First-principles data

KAg2BN2 [I4/mmm, tetragonal]
functional: GGA-PBE
volume of the unit cell: 185.8 Å³
number of atoms in the cell: 12

Zr3IrCoNiAl3 [P-62m, hexagonal]
functional: GGA-PBEsol
volume of the unit cell (18 atoms): 287.5 Å³

gallium aluminum antimonide (GaAl5Sb6) [Pmm2, orthorhombic]
functional: r²SCAN
volume of the unit cell: 352.4 Å³
number of formula units Z: 1
volume per atom: 29.37 Å³

indium telluride (InTe) [R3m, rhombohedral]
functional: LDA
volume of the unit cell (hexagonal axes, Z = 6): 397.9 Å³

HfZr3Ti2S4Se8 [P1]
functional: r2SCAN+D3(BJ)
volume of the unit cell (Z = 1): 421.2 Å³
volume per atom: 23.40 Å³

cubic HfO2 [Fm-3m, cubic]
functional: SevenNet-l3i5 (machine-learned potential)
volume of the unit cell: 130.8 Å³
number of formula units Z: 4
volume per atom: 10.90 Å³

Co4Pd2PtMn2 intermetallic [C2/m, monoclinic]
functional: GGA-PBEsol
volume of the unit cell (Z = 2): 227.0 Å³

BaYCuSe3 [P21/m]
functional: HSEsol
volume of the unit cell: 315.1 Å³
number of atoms in the cell: 12

titanium gallium carbide (Ti6Ga2C) [P4/mmm, tetragonal]
functional: HSE12s
volume of the unit cell (Z = 1): 135.0 Å³

half-Heusler TiPdSn [F-43m]
functional: GGA-PBEsol
volume of the unit cell: 230.4 Å³
number of atoms in the cell: 12
volume per atom: 19.20 Å³

C8H4Cl2N2 [C2/c]
functional: r2SCAN+D3(BJ)
volume of the unit cell: 765.2 Å³
number of formula units Z: 4

MoRu [P4/mmm]
functional: LDA
volume of the unit cell (Z = 1): 28.24 Å³
volume per atom: 14.12 Å³